Crystal, Symmetry, System, Theory, Density of states N(E) averaged over approximately EF ± 0.4 eV [states/eV per atom]
Cu3Si, Pmmn, "Ag substituting for Cu (site 1 of 2), 1 in 24", HSE06, 0.213